First-principles data

DFT (r2SCAN) predicts that Pd2Au5Zn5 (C2/m) has a N(E_F) including spin-orbit coupling of 0.27 per eV per atom.

DFT (r2SCAN) predicts that Y4Rh7Sb6 (Im-3m, cubic) has a N(E_F) including spin-orbit coupling of 0.47 per eV per atom.